DFT results

When TaGaMnO₆ (P4₂nm) is calculated with r2SCAN+U, the mean spins with what they induce (Mn) is 3 μB.
We ran r2SCAN on Ti₄CuSe₈ (F-43m) and found that its mean spins with what they induce (Ti) is 0.15 μB.